First-principles data

[r2SCAN+U] tetragonal Ti4BCl6 (P-42_1m): energy above hull = 19 meV/atom, density = 2.95 g/cm³
[DFT (r2SCAN)] triclinic PbBiO5P (P-1): energy above hull = 0.0 meV/atom, cohesive energy = 4.76 eV/atom, density = 7.17 g/cm³, formation energy with spin-orbit coupling = -1.825 eV/atom
[r2SCAN+U] orthorhombic zinc scandium chromium oxide ZnScCrO4 (Imma): energy above hull = 35 meV/atom, density = 4.86 g/cm³
[r2SCAN+rVV10] orthorhombic C6H8BrN (Pnma): energy above hull = 161 meV/atom, cohesive energy = 4.60 eV/atom, density = 1.76 g/cm³
[r2SCAN+rVV10] Ba2SrNpS6 (P21/c): energy above hull = 98 meV/atom, cohesive energy = 4.97 eV/atom, density = 4.63 g/cm³, formation energy with spin-orbit coupling = -2.010 eV/atom
[r2SCAN+rVV10] monoclinic calcium niobium fluoride CaNb2F12 (C2): energy above hull = 6 meV/atom, cohesive energy = 5.33 eV/atom, density = 3.55 g/cm³
[r2SCAN+rVV10] FrNdZnSe3 (Cmcm) (remark: 4f levels left out): energy above hull = 0.0 meV/atom, density = 5.81 g/cm³, formation energy with spin-orbit coupling = -1.612 eV/atom
[DFT (r2SCAN)] monoclinic PaLi3Ge2Se6 (C2/m): energy above hull = 32 meV/atom, cohesive energy = 3.90 eV/atom, density = 5.38 g/cm³, formation energy with spin-orbit coupling = -1.068 eV/atom
[r2SCAN+rVV10] C15H13ClNO2PSe (P-1): energy above hull = 228 meV/atom, cohesive energy = 4.99 eV/atom, density = 1.71 g/cm³
[DFT (r2SCAN)] orthorhombic strontium lutetium copper sulfide SrLuCuS3 (Cmcm): energy above hull = 0.0 meV/atom, cohesive energy = 5.07 eV/atom, density = 5.55 g/cm³
[r2SCAN+rVV10] trigonal cesium lithium tin bromide CsLiSnBr6 (P312): energy above hull = 74 meV/atom, cohesive energy = 2.90 eV/atom, density = 3.70 g/cm³, formation energy with spin-orbit coupling = -1.256 eV/atom
[r2SCAN+rVV10] monoclinic sodium silver calcium bromide Na2Ag2CaBr6 (C2/m): energy above hull = 23 meV/atom, cohesive energy = 3.21 eV/atom, density = 4.40 g/cm³
[r2SCAN+U] tetragonal lithium cerium lutetium fluoride Li2CeLuF8 (I-4): energy above hull = 21 meV/atom, density = 5.35 g/cm³
[r2SCAN+rVV10] TaWSe4 (Pm): energy above hull = 12 meV/atom, cohesive energy = 5.35 eV/atom, density = 8.84 g/cm³, formation energy with spin-orbit coupling = -0.754 eV/atom [observed: W0.50Ta0.50Se2 (alloy, CdCl2 type, R-3m): density 8.999 g/cm³ (powder, X-ray density)]
[r2SCAN+rVV10] BaAuSbSe3 (P21/m): energy above hull = 116 meV/atom, cohesive energy = 3.68 eV/atom, density = 6.97 g/cm³, formation energy with spin-orbit coupling = -0.850 eV/atom
[r2SCAN+rVV10] K2TiOSe2 (C2/m): energy above hull = 82 meV/atom, cohesive energy = 4.36 eV/atom, density = 2.89 g/cm³